DFT results

orthorhombic GeSe (space group Imm2)
functional: rev-vdW-DF2
net moment per formula unit: 0.00 μB

orthorhombic Mn2FeGa (space group Cmcm)
functional: r2SCAN
remark: the magnetic order is undecided
magnetic moment per formula unit: 8.94 μB

Rb2NaGdCl6 (space group Fm-3m)
functional: PBE+U
net magnetic moment: 7.0 μB/formula unit

hexagonal Ti5Ge3 (space group P63/mcm)
functional: optB88-vdW
magnetic moment: 0.00 μB/formula unit

Lu2IrIn (space group Fm-3m)
functional: r2SCAN
net magnetic moment: 0.00 μB per formula unit

tetragonal FeRh4ZnSn2 (space group P4/mmm)
functional: HSE12
remark: not the ground state
total magnetic moment: 4.2 μB/formula unit

monoclinic Cu2Zn2F7 (space group C2/m)
functional: HSE06
remark: another spin order may be lower
total spin moment: 1.00 μB/formula unit

CaMg5Bi4 (space group P-3m1)
functional: r2SCAN+rVV10
M_tot per f.u.: 0.00 Bohr magnetons

tetragonal V3NbCo2 (space group P4/mmm)
functional: LDA
total magnetic moment: 0.00 μB per formula unit

monoclinic Sr2(SeO3)(TeO3) (space group P21/m)
functional: r2SCAN
total spin moment per formula unit: 0.00 μB

orthorhombic Ca3ZrTiRuO9 (space group Amm2)
functional: r2SCAN
remark: another spin order may be lower
total spin moment: 2.00 μB per formula unit

Dy3PbB (space group Pm-3m)
functional: PBEsol
remark: 4f moments left out
total magnetic moment per formula unit: 0.00 μB